First-principles data

Calculations on O1 S5 Zr3 (No. 8) with HSE06 with spin-orbit coupling where it matters, over all directions yield an electron effective mass m* of 0.75 m0.
Calculations on C₆H₁₀NNaO₉S (No. 2) with r²SCAN+rVV10 yield an electron effective mass m* of 27.00 m0.
Calculations on O2 Sb2 Se1 (No. 139) with HSE06 yield an electron effective mass m* of 0.20 m0.
Calculations on Bi3 O16 Sb1 V4 (No. 3) ((100)-plane biaxial strain: +1.6%, cell clamped out of plane) with r2SCAN yield an electron effective mass m* of 1.59 m0.
Calculations on Ga2 Na3 O6 Rh1 (No. 12) with r2SCAN yield an electron effective mass m* of 3.40 m0.
Calculations on In4 Se7 Sn1 (No. 31) with r²SCAN+rVV10 yield an electron effective mass m* of 0.81 m0.
Calculations on As2 Ba3 Bi1 Na3 (No. 189) (pressurized to 3 GPa) with r2SCAN yield an electron effective mass m* of 0.30 m0.
Calculations on As1 Au1 Na2 (No. 63) with r2SCAN yield an electron effective mass m* of 0.19 m0.
Calculations on iron(III) phosphate (FePO₄) (No. 33) with r²SCAN+U yield an electron effective mass m* of 42.00 m0.
Calculations on Mg5HgS4Se2 (P3m1) (-4.5% biaxial strain in the (11-20) plane, other dimensions held) with LAK yield an electron effective mass m* of 0.31 m0.
Calculations on KLaCdBr6 (P-31c) with r²SCAN+rVV10 yield an electron effective mass m* of 1.30 m0.
Calculations on C6 Si5 Sn1 (No. 146) with WC yield an electron effective mass m* of 0.38 m0.
With mTASK, we obtain for Ca1 Cs2 Mg1 P2 (No. 115) an electron effective mass m* of 0.44 m0.
With r²SCAN+rVV10, we obtain for C₆H₈N₂O₄ (No. 14) an electron effective mass m* of 6.40 m0.
With r2SCAN, we obtain for CdCrO4 (C2/m) an electron effective mass m* of 3.70 m0.
Calculations on Ca4 Ge1 Se5 (No. 79) with r²SCAN+rVV10 yield an electron effective mass m* of 0.44 m0.